First-principles data

In$_{2}$BiSe$_{4}$ [P4/nnc, No. 126], point defect H$_{i}$; r²SCAN+rVV10 with HSE06 band edges; (+/0) donor level above the valence band 1.25 eV; (+/0) donor level below the conduction band 1.04 eV; (0/−) acceptor level above the valence band 1.70 eV; (0/−) acceptor level below the conduction band 0.60 eV
sphene (TiCaSiO$_{5}$) [C2/c, No. 15], (110) facet, outermost layer O, subsurface CaSiO; r²SCAN; Δz of surface O (positive away from the slab center) -0.34 Å
Pt6B [C2/c], (010) surface, ending in 4 Pt over 2 Pt and, on the other side, ending in 2 Pt over Pt2B; r²SCAN; mean specific surface energy 1.87 J/m2; mean surface stress (f$_{xx}$ + f$_{yy}$)/2 (tension positive) 1.0 N/m
Zn$_{5}$Au$_{4}$Ti [P4/mmm, No. 123]; r²SCAN; absolute value of the spin moment μ$_{S}$ at the Ti site (SOC included) 0.81 Bohr magnetons; total spin mag. moment incl. SO coupling 1.09 μB per formula unit
NiSeO$_{2}$ [P1, No. 1]; r²SCAN+U; vibrational free energy at 50 K 56 meV per atom; vibrational free energy at 100 K 53 meV per atom; vibrational free energy at 200 K 40 meV per atom; vibrational free energy at 298 K 18 meV per atom; vibrational free energy at 600 K -87 meV per atom; vibrational free energy at 1000 K -282 meV per atom
Th2N2Se [P63/mmc]; r²SCAN; calculated E$_{g}$^dir (with SOC) 1.86 eV
BSi2As [I-42d], at 1.5 GPa; PET-OMAD-S (machine-learned potential); lowest Γ-point phonon frequency excluding acoustic modes (imaginary reported as negative) 142.9 cm^-1
Nd2CoMnO6 [P21/c]; r²SCAN+U; formation energy -2.80 eV atom⁻¹
Ti$_{2}$AsTe$_{6}$ [C2/m, No. 12]; r²SCAN+rVV10; worst-axis ρ$_{0λ}$ 93.9 ×10⁻¹⁶ Ω m²
Fe$_{2}$ScSiC [Cmcm, No. 63]; r²SCAN; calculated band-gap energy 0.00 eV
Y2O2BrI [P4mm], sheet, 1 layer; MS0; hole conductivity effective mass (directional harmonic mean) 0.500 m_e
YSiSe$_{3}$ [P2$_{1}$/c, No. 14]; r²SCAN; E(VB) − E(VB−1) 0.29 eV
NpScBiO$_{6}$ [P-31c, No. 163]; r²SCAN; volume per atom 14.3 Å³/atom
C$_{19}$H$_{12}$INO [P2$_{1}$, No. 4]; r²SCAN+rVV10; conduction-band density-of-states effective mass 6.6 m_e; effective DOS N$_{c}$ (T = 300 K) 4.3e+20 per cm³; energy separation to the next conduction band 0.00 eV; m$_{h}$* 13 m_e; effective hole mass for density of states calculations 14 m_e; valence-band effective DOS at 300 K 1.4e+21 per cm³
Al$_{12}$Ag$_{7}$Sr$_{2}$ [P-6, No. 174]; r²SCAN; real part of the dielectric function at 633 nm -6.3; imaginary dielectric function ε$_{2}$(633 nm) 30
AlSr$_{3}$O$_{4}$F [I4/mcm, No. 140], (100) facet, outermost layer Sr, subsurface 2 O; r²SCAN; calculated surface gap 3.52 eV
Ti2GeN [P63/mmc]; r²SCAN+DMFT at 600 K; share of the density of states projected onto magnetic ions at the poorer gap edge in dynamical mean-field theory (0 if there is no gap or a wide band sets it) 0.00 %
Mn$_{2}$TaTi$_{3}$ [P4/mmm, No. 123]; r²SCAN; bulk modulus 126 GPa
paolovite (SnPd$_{2}$), (101) facet, outermost layer Sn, subsurface Pd and 2 Pd; r²SCAN; direction-averaged surface stress (tensile positive) 2.3 N/m
BeZn3S4 [Amm2]; PBEsol; polycrystalline shear wave velocity 3.191 km s⁻¹; Debye temperature from elastic constants 405.3 K
MgIr2Sn [P4/mmm]; r²SCAN; λ$_{dip}$ (reflectance) 470 nm; reflectance at the dip 40 %
BaNi3Se4 [P21/c]; r²SCAN; volume per atom 21.8 Å³/atom
RuVAs [F-43m, No. 216]; r²SCAN; energy above hull (E$_{hull}$) 0.0 meV per atom; E$_{coh}$ 5.08 eV atom⁻¹; mass density 7.93 g/cm³
NiBaS$_{2}$ [P4/nmm, No. 129]; r²SCAN; mass density 4.82 g/cm³ [observed: density = 4.94 g/cm³ (tetragonal, single crystal, directly measured density)]